Task: estimate the r²SCAN result for Nb3O13ScSn4 (P1).
Answer: unit cell volume 303.7 Å³ and number of formula units Z 1

Q: What does PET-OMat-S (machine-learned potential) give for BaCaMoO8W (I-4)?
A: The conventional cell volume is 373.3 Å³, the number of formula units Z is 2 and the volume per atom is 15.56 Å³.